Simulation summary

We ran HSE06 + SOC on holes in P2Te2O9 (Cc) and found that its peak relaxation-time-normalized power factor at 300 K is 8.8 ×10¹⁰ W/(m K² s), its peak relaxation-time-normalized power factor at 600 K is 11 ×10¹⁰ W/(m K² s) and its peak relaxation-time-normalized power factor at 900 K is 11 ×10¹⁰ W/(m K² s).